DFT results

orthorhombic Cs3NaRe6(CN)6Se8 [Pmn2_1, orthorhombic]; r²SCAN; energy above the hull (EAH) 0.0 meV atom⁻¹; crystal binding energy relative to isolated atoms 5.25 eV atom⁻¹; crystal density 5.44 g/cm^3; energy of formation including the spin-orbit interaction -0.469 eV atom⁻¹
orthorhombic TaVIr2O8 (tantalum vanadium iridium oxide) [Immm, orthorhombic], -0.5% biaxial strain in the (001) plane; r²SCAN; density of states N(E) averaged over approximately E_F ± 0.4 eV 0.307 states/eV per atom; spin polarisation near the Fermi level 24.52 %; maximum local spin moment 1.050 μB; strain energy per atom 1.197 meV atom⁻¹; average in-plane stress (tensile positive) -3.588 GPa
orthorhombic Cr2MnGaN (chromium manganese gallium nitride) [Pmm2, orthorhombic]; r²SCAN; Cr–N nearest-neighbor distance 1.97 Å; Mn–N nearest-neighbor distance 1.98 Å; Cr–Ga nearest-neighbor distance 2.67 Å
tetragonal Ca-Mg-Cu compound CaMgCu [P4/nmm, tetragonal]; TM; density of states N(E) averaged over approximately E_F ± 0.2 eV 0.580 states/eV per atom
Dy2Ni3Si5 [Ibam]; r²SCAN; 5d-projected local density of states at the Fermi level per eV per dysprosium atom 0.28; 3d-projected local density of states at the Fermi level per eV per nickel atom 0.25; 3p-projected local density of states at the Fermi level per eV per silicon atom 0.16
monoclinic Ba2GaSnN (barium gallium tin nitride) [P2_1/m, monoclinic]; r²SCAN+rVV10; intensity reflection coefficient at 450 nm 34 %; intensity reflection coefficient at 550 nm 38 %; intensity reflection coefficient at 633 nm 35 %; intensity reflection coefficient at 650 nm 36 %
SnV3O8 [P1]; r²SCAN+U; E_form -2.31 eV atom⁻¹
Cr6N [P-31m], on the lattice of Cr6O; PET-MAD-S 1.6 (machine-learned potential); wavenumber of the lowest-lying optical phonon at the Brillouin zone centre (negative if imaginary) 45.80 cm^-1
trigonal InSiS3 [P-31m, trigonal], p-type carriers; r²SCAN with spin–orbit coupling; S at carrier concentration 1e+18 cm⁻³ and T = 300 K 632 uV/K; S at carrier concentration 1e+19 cm⁻³ and T = 300 K 434 uV/K; S at carrier concentration 1e+20 cm⁻³ and T = 300 K 238 uV/K; S at carrier concentration 1e+21 cm⁻³ and T = 300 K 71 uV/K
monoclinic Bi5Nb2O12 (bismuth niobium oxide) [C2/m, monoclinic]; r²SCAN; O 2p PDOS per atom integrated over occupied states 5.0; band center ε_2p − E_VBM of occupied O states -4.40 eV
rhombohedral LaBiFeAlO6 [R3, rhombohedral]; MACE-MPA-0 (machine-learned potential) (remark: not the ground state); arithmetic mean of the Voigt and Reuss shear moduli 65.67 GPa; Hill-averaged Young's modulus 169.8 GPa; elastic stiffness c11 250.1 GPa; elastic stiffness c12 122.2 GPa; elastic stiffness c13 68.33 GPa; elastic stiffness c33 225.8 GPa
CuWO3F2 [P21/m], (10-1) surface, ending in 2 F over W, from the bulk band edges; HSE; valence band maximum below the vacuum level 9.02 eV
tetragonal Hf2Ta2CN3 [P4mm, tetragonal]; PET-OMat-S (machine-learned potential); wavenumber of the lowest-lying optical phonon at the Brillouin zone centre (negative if imaginary) 83.46 cm^-1
rhombohedral Sr-Ir-Ga-Sn compound SrIrGaSn [R3m, rhombohedral]; r²SCAN; magnitude of the Ga quadrupole coupling constant 54.1 MHz; Ga NQR frequency ν_NQR (highest line) 27.1 MHz; principal EFG component V_zz at the Sn site 3.69 ×10²¹ V/m²; asymmetry parameter of the electric field gradient at Sn 0.00
rhombohedral HfTa2SiC4 [R3m, rhombohedral]; GGA-PBEsol; atomic volume 10.7 Å3/atom
orthorhombic RbO(011)/orthorhombic cesium peroxide (010) heterostructure, coincidence cell 3; r²SCAN+rVV10 with HSE06 band edges; valence band step from the substrate to the film 0.701 eV; conduction band step from the substrate to the film 0.972 eV